Calculated properties

A nearest-neighbor V(Hf)–Hᵢ pair in monoclinic hafnium oxide was studied in HSE06 (remark: the host may rearrange around v_Hf–H_i(-5); v_Hf–H_i(-5) may not be converged; v_Hf(-4) may not be converged), where its E_bind (n-type limit, EF = Ec, positive if bound) equals 0.02 eV. Ga on Zr's site next to Hf on Zr's site in monoclinic ZrO2 (P21/c) was studied in HSE06 (remark: the host may rearrange around Ga_Zr–Hf_Zr(+2); the host may rearrange around Ga_Zr(+2)), where its E_bind (Ga(Zr)²⁺ + Hf(Zr)⁰ -> (Ga(Zr)–Hf(Zr))²⁺, positive if bound) equals -0.01 eV.